orthorhombic H2 In1 Rb1 (Pnma, #62) was studied in r2SCAN, where its mean electron mass equals 0.26 m_e.
Within r2SCAN, monoclinic H2 In1 O14 Rb3 Si5 (Cc, #9) is found to have a mean electron mass of 0.48 m_e.
monoclinic C10H6O4 (P21/c, #14) was studied in r²SCAN+rVV10, where its mean electron mass equals 3.20 m_e.
Within PBEsol, monoclinic Ag2 Ga1 Sb1 Te4 (C2, #5) (remark: doubtful: it relaxed to a cell whose proportions differ from the given one's by over 8%) is found to have a mean electron mass of 0.28 m_e.
Within r2SCAN, SrMg3TiN4 (Cm) is found to have a mean electron mass of 1.70 m_e.
monoclinic K3 Nd1 S6 Tb2 (C2/m, #12) was studied in r²SCAN+rVV10, where its mean electron mass equals 0.56 m_e.
tetragonal As2 Cs1 Mg2 Na1 (P4mm, #99) was studied in LDA, where its mean electron mass equals 0.13 m_e.
monoclinic La2 Nb1 O8 Ta1 (C2, #5) ((100) biaxial strain, ε_∥ = +1.6%, ε_⊥ = 0) was studied in HSE06 (remark: doubtful), where its mean electron mass equals 1.11 m_e.
Ba3HfS5 (I4/mcm) was studied in r²SCAN+rVV10, where its mean electron mass equals 1.40 m_e.
Sr3La3Zn2RuO12 (Cm) was studied in r2SCAN, where its mean electron mass equals 12.00 m_e.
Within r²SCAN+U, tetragonal Mg1 Mo1 O6 Ta1 (P42nm, #102) is found to have a mean electron mass of 2.30 m_e.
A sheet of SiBiTe3 (R-3) (1 layer) was studied in rVV10, where its mean electron mass equals 0.12 m_e.
Within r²SCAN+rVV10, triclinic C10H14O5 (P-1, #2) is found to have a mean electron mass of 3.70 m_e.
monoclinic Bi2 Cu3 O6 Y1 (C2/m, #12) was studied in PBEsol, where its mean electron mass equals 1.71 m_e.
Within r²SCAN+rVV10, monoclinic As1 Rb1 Se2 (C2/c, #15) is found to have a mean electron mass of 1.20 m_e.
Within r2SCAN, tetragonal Ba3 Si2 (P43212, #96) is found to have a mean electron mass of 2.10 m_e.